DFT results

[r2SCAN] orthorhombic yttrium scandate (YScO3) in Pnma: electronic part of the relative permittivity (εel) = 4.35, frequency of the lowest Γ-point optical mode = 96 cm^-1, frequency of the highest optical mode at the Γ point (LO–TO splitting included) = 705 cm^-1, average polar-mode frequency ⟨ω⟩ = 167 cm^-1
[r²SCAN and r²SCAN+rVV10] BaSr2S3 in P-3m1: electronic part of the relative permittivity (εel) = 4.36, ionic part of the relative permittivity = 6.68, refraction index = 2.09, linear birefringence = 0.004, normal-incidence reflectance below the band gap = 0.124, electronic polarizability = 21.9 Å³ per formula unit
[HSE06] LiZnSb in F-43m: electronic part of the relative permittivity (εel) = 11.7, refraction index = 3.42, linear birefringence = 0.000, normal-incidence reflectance below the band gap = 0.300, electronic polarizability = 11.9 Å³ per formula unit
[HSE06] RhF3 in R-3c: electronic part of the relative permittivity (εel) = 3.71, refraction index = 1.93, linear birefringence = 0.072, normal-incidence reflectance below the band gap = 0.100, electronic polarizability = 5.30 Å³ per formula unit
[r2SCAN] monoclinic AgVO2F2 in P21/m (remark: has imaginary modes): electronic part of the relative permittivity (εel) = 4.91, refraction index = 2.22, linear birefringence = 0.442, normal-incidence reflectance below the band gap = 0.143, electronic polarizability = 10.6 Å³ per formula unit, highest infrared-active longitudinal optical mode frequency = 1011 cm^-1
[r²SCAN and r²SCAN+rVV10] rhombohedral Cr2Ta2O11 in R-3m (remark: has imaginary modes): electronic part of the relative permittivity (εel) = 4.75, refraction index = 2.18, linear birefringence = 0.235, normal-incidence reflectance below the band gap = 0.137, electronic polarizability = 27.8 Å³ per formula unit, highest infrared-active longitudinal optical mode frequency = 1102 cm^-1
[HSE06] Li2MnF5 in C2/c: electronic part of the relative permittivity (εel) = 2.21, refraction index = 1.49, linear birefringence = 0.054, normal-incidence reflectance below the band gap = 0.038, electronic polarizability = 5.74 Å³ per formula unit
[HSE06] GaAlO3 in R32: electronic part of the relative permittivity (εel) = 3.43, refraction index = 1.85, linear birefringence = 0.020, normal-incidence reflectance below the band gap = 0.089, electronic polarizability = 4.84 Å³ per formula unit
[r2SCAN] Ba2Sr2CaTi5O15 in Pm: electronic part of the relative permittivity (εel) = 5.39, refraction index = 2.32, linear birefringence = 0.106, normal-incidence reflectance below the band gap = 0.158, electronic polarizability = 43.6 Å³ per formula unit, highest infrared-active longitudinal optical mode frequency = 825 cm^-1
[HSE06] monoclinic Ca4Ta2O9 in P21/c: electronic part of the relative permittivity (εel) = 3.78, refraction index = 1.94, linear birefringence = 0.037, normal-incidence reflectance below the band gap = 0.103, electronic polarizability = 21.9 Å³ per formula unit
[r2SCAN] monoclinic Ba2LaTaO6 in P21/c: electronic part of the relative permittivity (εel) = 4.31, ionic part of the relative permittivity = 34.1, refraction index = 2.08, linear birefringence = 0.018, normal-incidence reflectance below the band gap = 0.122, electronic polarizability = 20.3 Å³ per formula unit